Calculated properties

r2SCAN+U run on Mg2MnO8P2 (space group P21/c, no. 14) finished: pressure coefficient of the highest-frequency mode = 5.6 cm-1/GPa, Grüneisen constant of the highest-frequency vibration = 0.36, lowest mode gamma of vibrations at 50 cm-1 or higher = -1.5, bulk modulus B = 72 GPa